Simulation summary

TiZn4 (space group R-3m) was studied in r2SCAN+rVV10, where its unit cell volume (hexagonal axes) equals 217.3 Å³, its number of atoms in the cell equals 15 and its volume per atom equals 14.49 Å³.
Within HSE, copper dialuminide (CuAl$_2$) (space group Cmmm, #65) is found to have a unit cell volume of 176.4 Å³, a number of formula units Z of 4 and a volume per atom of 14.70 Å³.
SrBeSi (space group Immm, #71) was studied in r2SCAN+rVV10, where its unit cell volume (12 atoms) equals 258.7 Å³.
cervantite (antimony dioxide) was studied in HSE, where its unit cell volume equals 313.0 Å³ and its number of atoms in the cell equals 24.
ε-Au$_3$In was studied in PET-OMat-S (machine-learned potential), where its unit cell volume (Z = 2) equals 150.8 Å³.
Within GGA-PBE, ordered CdS$_{0.5}$Se$_{0.5}$ (space group Pmn2$_1$, #31) is found to have a unit cell volume of 223.1 Å³ and a number of atoms in the cell of 8.
lithium niobite (LiNbO$_2$) was studied in MS0, where its unit cell volume equals 75.63 Å³ and its number of formula units Z equals 2.
AlScGa (space group P63/mmc) was studied in GGA-PBEsol, where its unit cell volume equals 105.3 Å³ and its number of formula units Z equals 2.